{"compound": "La3NiInS7", "space_group": "P6_3, hexagonal", "method": "r²SCAN", "remark": "the magnetic order is undecided", "M_tot [μB per formula unit]": 2.00}
{"compound": "antimony(V) oxide", "space_group": "C2/c, monoclinic", "method": "r2SCAN+rVV10", "M_tot [μB per formula unit]": 0.00}
{"compound": "Y2Ni2O7", "space_group": "Fd-3m, cubic", "method": "HSEsol", "M_tot [μB per formula unit]": 0.00}
{"compound": "FePO4·H2O", "space_group": "C2/c", "method": "r2SCAN+U", "M_tot [μB per formula unit]": 0.00}
{"compound": "UPtGe", "space_group": "Pnma, orthorhombic", "method": "r²SCAN", "M_tot [μB per formula unit]": 0.00}
{"compound": "iron arsenide", "space_group": "P6_3/mmc, hexagonal", "method": "r²SCAN", "remark": "other calculations of this phase find no net moment", "M_tot [μB per formula unit]": 1.44}
{"compound": "Fe2CoPd", "space_group": "P4/mmm", "method": "LDA", "remark": "another spin order may be lower", "M_tot [μB per formula unit]": 7.54}
{"compound": "Sr2Fe3O5", "space_group": "P2/m, monoclinic", "method": "PBE+U", "M_tot [μB per formula unit]": 0.00}
{"compound": "Cs2CoO3", "space_group": "Cmce, orthorhombic", "method": "r2SCAN+U", "M_tot [μB per formula unit]": 0.00}
{"compound": "TlTeF5", "space_group": "Pnma, orthorhombic", "method": "r²SCAN", "M_tot [μB per formula unit]": 0.00}
{"compound": "NaCuTe", "space_group": "Pnma", "method": "r2SCAN+rVV10", "M_tot [μB per formula unit]": 0.00}
{"compound": "CsScO2", "space_group": "P6_3/mmc, hexagonal", "method": "HSE06", "M_tot [μB per formula unit]": 0.00}
{"compound": "osmium sesquisilicide", "space_group": "Pbcn, orthorhombic", "method": "r²SCAN", "M_tot [μB per formula unit]": 0.00}
{"compound": "TlVSiO5", "space_group": "P3_121, trigonal", "method": "r2SCAN+rVV10", "M_tot [μB per formula unit]": 0.00}
{"compound": "RbCr2F7", "space_group": "P4/mmm, tetragonal", "method": "r2SCAN+U", "M_tot [μB per formula unit]": 0.00}
{"compound": "CaCo3C", "space_group": "Pm-3m, cubic", "method": "r²SCAN", "M_tot [μB per formula unit]": 0.00}
{"compound": "boron nitride", "space_group": "P6_3/mmc, hexagonal", "method": "GGA-PBE", "M_tot [μB per formula unit]": 0.00}
{"compound": "Mn3B", "space_group": "Cmcm, orthorhombic", "method": "r²SCAN", "M_tot [μB per formula unit]": 0.00}
{"compound": "GdCo2Ge2", "space_group": "I4/mmm, tetragonal", "method": "r²SCAN", "M_tot [μB per formula unit]": 0.00}
{"compound": "Ca2LaFeO6", "space_group": "R-3", "method": "PBEsol+U", "remark": "another spin order may be lower", "M_tot [μB per formula unit]": 3.0}
{"compound": "Sc3FeO", "space_group": "Pm-3m, cubic", "method": "SOGGA11", "remark": "another spin order may be lower", "M_tot [μB per formula unit]": 1.11}
{"compound": "Li7NdC2", "space_group": "P4/mmm, tetragonal", "method": "r2SCAN+rVV10", "remark": "4f moments left out", "M_tot [μB per formula unit]": 0.61}
{"compound": "copper gallium oxide", "space_group": "P3m1, trigonal", "method": "WC", "M_tot [μB per formula unit]": 0.00}
{"compound": "Re2SeS3", "space_group": "Imm2, orthorhombic", "method": "vdW-DF-cx", "M_tot [μB per formula unit]": 0.00}